Simulation summary

Crystal  Space group  Functional  Remark  Result
Co2IrSi3  P4/mmm  MACE-MPA-0 (machine-learned potential)  -  volume of the unit cell (6 atoms) 68.56 Å³; volume per atom 11.43 Å³
SbNbO4  P21/c  DFT-r2SCAN  -  volume of the unit cell 336.3 Å³; number of formula units Z 4
Ag2HfVO5  P-3  r²SCAN+U  -  volume of the unit cell 848.3 Å³; number of formula units Z 6
HfTi3O8  C222  GFN1-xTB (tight binding)  -  volume of the unit cell 257.7 Å³; number of formula units Z 2
MgSn4Se5  I4/m  r²SCAN+rVV10  -  volume of the unit cell 520.0 Å³; number of atoms in the cell 20
Cs4CrAgAs3  Pm  r²SCAN+rVV10  -  volume of the unit cell (18 atoms) 648.5 Å³
KSn(SO4)F  P-1  DFT-HSE06  -  volume of the unit cell 280.6 Å³; number of atoms in the cell 16
Sr2LaGaO5  Fmmm  DFT-HSE06  -  volume of the unit cell 1054 Å³; number of formula units Z 8; volume per atom 14.64 Å³
Li3PSe3S  Cm  PET-OMat-S+D3(BJ) (machine-learned potential)  -  volume of the unit cell (16 atoms) 335.1 Å³
Hf2NO  R-3m  MACE-MPA-0 (machine-learned potential)  -  volume of the unit cell (hexagonal axes, 12 atoms) 142.2 Å³
CoNiTiSnO6  R3  DFT-PBEsol  -  volume of the unit cell (hexagonal axes) 315.0 Å³; number of formula units Z 3
Ge2STe  Pmc21  DFT-r2SCAN  doubtful: it relaxed to a cell whose proportions differ from the given one's by over 8%  volume of the unit cell (8 atoms) 205.7 Å³; volume per atom 25.71 Å³
V3Te  Pm-3m  r²SCAN+SOC  -  volume of the unit cell (Z = 1) 59.85 Å³
ordered CsI0.8Br0.2  R-3m  r²SCAN+rVV10  -  volume of the unit cell (hexagonal axes) 1357 Å³; number of atoms in the cell 30
AuBiAsBr  R3m  PBE+D3(BJ)  -  volume of the unit cell (hexagonal axes) 369.0 Å³; number of atoms in the cell 12
ZrWTi2  Fm-3m  DFT-r2SCAN  -  volume of the unit cell (Z = 4) 281.7 Å³
TaWNi6  P-6m2  DFT-PBEsol  -  volume of the unit cell (Z = 1) 93.80 Å³
In3P2Sb  I-4m2  TPSS  -  volume of the unit cell 352.0 Å³; number of atoms in the cell 12
K2SeS2  Cmc21  DFT-r2SCAN  -  volume of the unit cell (Z = 4) 560.2 Å³; volume per atom 28.01 Å³
monoclinic InGaO3  C2/m  DFT-PBE  -  volume of the unit cell 256.8 Å³; number of formula units Z 4; volume per atom 12.84 Å³
Ni7Pd  Fm-3m  DFT-r2SCAN  -  volume of the unit cell (32 atoms) 358.1 Å³; volume per atom 11.19 Å³
CdS  P63/mmc  DFT-PBE  -  volume of the unit cell 84.58 Å³; number of atoms in the cell 4
ordered KScTe0.5Se0.5S  Cm  DFT-PBEsol  -  volume of the unit cell (16 atoms) 402.6 Å³
Pb4SnSe2Te3  Imm2  DFT-PBEsol  -  volume of the unit cell (Z = 2) 620.3 Å³